Computed values

[r²SCAN] NbCr2Pt8 [Immm]: quadrupole coupling size (Cr) = 3.27 MHz, highest NQR line (Cr) = 1.85 MHz
[r2SCAN+U] CaCoO3 [C2/c]: quadrupole coupling size (Co) = 102 MHz, highest NQR line (Co) = 21.9 MHz
[r²SCAN] Cr4GaGeN2 [P-6m2]: quadrupole coupling size (Ge) = 74.2 MHz, highest NQR line (Ge) = 12.3 MHz, field gradient Vzz (N) = 0.53 ×10²¹ V/m², field gradient's asymmetry (N) = 0.01, quadrupole coupling size (N) = 0.262 MHz, highest NQR line (N) = 0.197 MHz
[r²SCAN] CsAg2AsO4 [I-42m]: quadrupole coupling size (O) = 7.32 MHz, highest NQR line (O) = 2.06 MHz
[r2SCAN+rVV10] PdPtBi4 [P4/mmm]: quadrupole coupling size (Bi) = 52.7 MHz, highest NQR line (Bi) = 8.24 MHz
[r2SCAN+rVV10] BaCaZn [P4/nmm]: quadrupole coupling size (Ca) = 0.966 MHz, highest NQR line (Ca) = 0.207 MHz
[r²SCAN] K3AsO3S [R3c]: quadrupole coupling size (As) = 38.9 MHz, highest NQR line (As) = 19.5 MHz, field gradient Vzz (O) = 12.6 ×10²¹ V/m², field gradient's asymmetry (O) = 0.05, quadrupole coupling size (O) = 7.82 MHz, highest NQR line (O) = 2.34 MHz
[r²SCAN] CaPdAs [P63/mmc]: quadrupole coupling size (As) = 53.2 MHz, highest NQR line (As) = 26.6 MHz
[r²SCAN] CaZnGeO4 [Cmcm]: quadrupole coupling size (Zn) = 19.7 MHz, highest NQR line (Zn) = 5.32 MHz, field gradient Vzz (Ge) = 3.79 ×10²¹ V/m², field gradient's asymmetry (Ge) = 0.52, quadrupole coupling size (Ge) = 17.9 MHz, highest NQR line (Ge) = 2.92 MHz
[r²SCAN] Ca2InGa6 [P-3m1]: quadrupole coupling size (In) = 51.0 MHz, highest NQR line (In) = 8.49 MHz, field gradient Vzz (Ga) = -4.13 ×10²¹ V/m², field gradient's asymmetry (Ga) = 0.97, quadrupole coupling size (Ga) = 17.1 MHz, highest NQR line (Ga) = 9.79 MHz
[r2SCAN+rVV10] Ca3GeBr8 [R-3m]: quadrupole coupling size (Ge) = 2.69 MHz, highest NQR line (Ge) = 0.448 MHz
[r²SCAN] Sc2Cr2C3 [C2/m]: quadrupole coupling size (Cr) = 25.5 MHz, highest NQR line (Cr) = 12.8 MHz